Calculated properties

With GGA-PBEsol, we obtain for Sb$_{2}$InGaS$_{6}$ (R3) (remark: doubtful: the cell and its end members may not have kept one structure) an energy relative to the composition-weighted average of SbInS$_{3}$ and SbGaS$_{3}$ in their R3c forms of 4.227 meV atom⁻¹.